DFT results

According to r²SCAN+D3(BJ), Janus SnSSe (P3m1) has a unit-cell volume (Z = 1) of 73.80 Å³.